Pb2LaBiO6 in P4/mmm was studied in SevenNet-0 (machine-learned potential), where its unit cell volume equals 176.5 Å³ and its number of formula units Z equals 1. Within r2SCAN+rVV10, Rb2TeBr4 in P4/mmm is found to have a unit cell volume of 267.1 Å³ and a number of formula units Z of 1. Within DFT (r2SCAN), Mg4Pd9Al24 in P-1 is found to have a unit cell volume (37 atoms) of 617.2 Å³. β-tin was studied in PET-MAD-S 1.6 (machine-learned potential), where its unit cell volume (4 atoms) equals 110.3 Å³. Within DFT-PBEsol, CsMgP in P4/nmm is found to have a unit cell volume (Z = 2) of 169.4 Å³. Within MACE-MPA-0 (machine-learned potential), Y2O in P63mc is found to have a unit cell volume (Z = 2) of 123.7 Å³ and a volume per atom of 20.62 Å³. Within rigid-ion Morse (force field), ZnSnO3 (zinc metastannate) in Cm (remark: doubtful: it relaxed to a cell whose proportions differ from the given one's by over 8%) is found to have a unit cell volume of 244.1 Å³ and a number of atoms in the cell of 20. Within hybrid DFT (HSE06), Mn5SeTe4 in I-4m2 (remark: not the ground state) is found to have a unit cell volume of 632.5 Å³, a number of atoms in the cell of 20 and a volume per atom of 31.63 Å³.